First-principles data

According to r2SCAN+rVV10, the (011) surface of C12H16CuN4O4 (P21/c) (outermost layer H, subsurface 4 H (out of CH4), C (out of CH4) and C2H, from the bulk band edges) has a surface ionization energy of 4.08 eV.
At the r2SCAN+rVV10 level, the (001) surface of Cd2Mg2TeSe3 (C2) (outermost layer half a layer of Cd, subsurface Se, from the bulk band edges) shows a surface ionization energy of 6.40 eV.
At the r2SCAN+U level, the (10-14) surface of PtNiF6 (R-3) (outermost layer half a layer of F, subsurface half a layer of F and NiPtF2, from the bulk band edges) shows a surface ionization energy of 9.21 eV.
According to r²SCAN, the (010) surface of GaInSeS2 (Cmc21) has a surface ionization energy of 6.78 eV.
According to r²SCAN, the (100) surface of CaMnSn (P4/nmm) (ending in half a plane of CaMnSn over CaMnSn, from the bulk band edges) has a surface ionization energy of 3.77 eV.
According to r²SCAN, the (111) surface of Ba2Cu2O3 (C2/m) has a surface ionization energy of 3.48 eV.
According to HSE, the (011) surface of IrY6I10 (P-1) (outermost layer I, subsurface I (out of YI), I, Y (out of YI), Y and Y, from the bulk band edges) has a surface ionization energy of 4.26 eV.
According to HSE, the (110) surface of antifluorite Rb2Se (Fm-3m) (outermost layer half a layer of Rb2Se, subsurface Rb2Se, from the bulk band edges) has a surface ionization energy of 4.08 eV.
According to r²SCAN, the (10-10) surface of GaGeO3 (P-31m) (ending in GaO2 over Ge2O2, from the bulk band edges) has a surface ionization energy of 6.94 eV.
According to r²SCAN, the (001) surface of RbCu2PaS4 (C2/m) has a surface ionization energy of 2.85 eV.
At the HSE level, the (001) surface of Cu2ZnSiSe3S (Cm) (ending in half a plane of Cu over 2 Se, from the bulk band edges) shows a surface ionization energy of 5.06 eV.
At the HSE level, the (11-1) surface of VGa2ZnO6 (C2/c) (outermost layer ZnO, subsurface Ga, from the bulk band edges) shows a surface ionization energy of 7.37 eV.
At the r²SCAN level, the (11-20) surface of MgCN2 (R-3m) (outermost layer MgCN2, subsurface MgCN2, from the bulk band edges) shows a surface ionization energy of 5.54 eV.
According to r2SCAN+rVV10, the (111) surface of C4H4BrCsN2O3 (P21/c) (outermost layer H, subsurface OHBr, from the bulk band edges) has a surface ionization energy of 6.17 eV.
At the HSE level, the (010) surface of BiCd2O6As (Cmc21) (outermost layer 2 O, subsurface OAs, from the bulk band edges) shows a surface ionization energy of 7.70 eV.
At the r²SCAN level, the (010) surface of MgZnSiO4 (Pnma) shows a surface ionization energy of 5.41 eV.
At the r2SCAN+rVV10 level, the (001) surface of AlSr3As3 (Cmce) shows a surface ionization energy of 3.59 eV.
According to r²SCAN, the (112) surface of Mg2HgAs2 (I41/acd) has a surface ionization energy of 4.58 eV.
At the r2SCAN+U level, the (10-12) surface of Mn2PbO6 (P-31m) shows a surface ionization energy of 6.97 eV.
At the r²SCAN level, the (110) surface of GeS2 (I-42d) shows a surface ionization energy of 6.70 eV.
At the r²SCAN level, the (010) surface of BeZnSi2N4 (Pc) shows a surface ionization energy of 5.72 eV.
According to r2SCAN+rVV10, the (100) surface of LiBH4·H2O (P21/c) (outermost layer H, subsurface H and H, from the bulk band edges) has a surface ionization energy of 7.48 eV.
At the LAK level, the (001) surface of SiSn (Pnnm) (10.6 Å film, hydrogen-capped) shows a surface ionization energy of 4.84 eV.
According to HSE, the (110) surface of ferroelectric KDP (KH2PO4) (outermost layer H, subsurface HO2, from the bulk band edges) has a surface ionization energy of 7.96 eV.